crystal & space group & functional & remark & result \\
\hline
NaMo2O2(PO4)(P2O7) & P2_1/c, no. 14 & r2SCAN+U & - & bulk modulus 58 GPa \\
K3RbAg2Sb2 & Pm & DFT-PBEsol & doubtful & static permittivity 12 \\